Computed values

monoclinic Er₂Rb₃SbS₆ (space group C2/m) by r2SCAN → volumetric mass density 4.63 g cm⁻³, signed distance to the hull of all other phases (positive above) 28 meV/atom
amorphous Zr₀.₁₆₆₇Si₀.₁₆₆₇O₀.₆₆₆₇, interstitial copper atom (Cuᵢ), site average by HSE06 (remark: this method missed its lab check; a learned potential made the glass) → vertical charge transition level above the VBM, charge +2 to +1 3.47 eV, +2 → +1 charge transition level below the conduction band bottom, atoms fixed in the relaxed structure of charge state +2 2.09 eV, vertical charge transition level above the VBM, charge +1 to +2 0.20 eV, +1 → +2 charge transition level below the conduction band bottom, atoms fixed in the relaxed structure of charge state +1 5.37 eV, vertical charge transition level above the VBM, charge 0 to +1 3.33 eV, 0 → +1 charge transition level below the conduction band bottom, atoms fixed in the relaxed structure of charge state 0 2.23 eV
triclinic K₂MgWO₁₀P₂ (space group P1) by r2SCAN → 2p-projected electron count per O site in the occupied bands 5.0, occupied O 2p band centre relative to the VBM -2.58 eV
rhombohedral ZnRu₄Ti₃ (space group R3̄m) by r2SCAN (remark: metallic, and in good metals electrons carry most of the heat) → B/G ratio 2.31, longitudinal wave velocity 6.24 km/s, transverse speed of sound 3.27 km/s, average elastic wave velocity vm 3.66 km/s, TD 451 K, lower limit of lattice thermal conductivity 1.2 W/m-K
orthorhombic Cd₂O₃H₃Cl (space group Pnma) by r2SCAN → clamped-ion dielectric permittivity ε(∞) 2.91, ionic dielectric constant 3.50, real part of the refractive index 1.71, n_max − n_min 0.016, below-gap reflectance 0.068, electronic contribution to the polarizability 11.7 Å³ per formula unit
orthorhombic CuBi₂SbSe₅ (space group Cmc2₁) by r2SCAN+rVV10 → CBM effective mass 0.25 mₑ
triclinic HfSr₄Ge₃O₁₂ (space group P1̄) by PBEsol → ε(0) 25.4
orthorhombic InScMgTe₃ (space group Cmcm) by r2SCAN+rVV10 shifted to the HSE06 gap → computed energy difference ΔE (absorption onset minus band gap) 0.57 eV, absorption threshold for vertical transitions at α = 10 μm⁻¹ 2.23 eV, α_direct at λ = 589 nm 3.2 per μm, ideal solar cell efficiency η (thickness L = 0.5 μm, direct absorption) 17.1 %
cubic GaFeCo₂ (space group Fm3̄m) by PBEsol → current-weighted electron mean free path at 300 K 22 nm, current spin polarization (majority spin positive) 89 %
Zn2GeTe4 (space group I-42m) by r2SCAN+rVV10 → hull distance 17 meV/atom, energy of cohesion 2.80 eV per atom, volumetric mass density 5.60 g cm⁻³, formation enthalpy with spin-orbit coupling -0.302 eV per atom
ordered Si₀.₅Ge₀.₅, hydrogen hopping between interstitial positions, ordered zinc-blende, charge state +1 by CCSD(T) embedded in RPA+ (remark: The region's orbitals weren't clearly set apart from the rest in both structures, so the two regions may not be alike; The program warned of embedding_orbital_count_uncertain) → migration energy for three-dimensional diffusion 0.61 eV
tetragonal Sn₄HfBe₅Cu₄Li₆S₂₀ (space group I4̄) by r2SCANh → E_form -1.00 eV per atom
tetragonal AuScY₂N (space group P4/mmm) by r2SCAN → bulk modulus B0 107 GPa
MgAgIn2 (space group R-3m) by r2SCAN → reflectivity at 450 nm 81 %, reflectivity at 550 nm 79 %, reflectivity at 633 nm 82 %, reflectivity at 650 nm 82 %
monoclinic MoZn₂O₅ (space group C2) by r2SCAN → hole effective mass (harmonic mean over directions) 1.661 mₑ
BaSrAgSn (space group F-43m) by r2SCAN → total DOS at the Fermi energy calculated with SOC 0.68 per eV per atom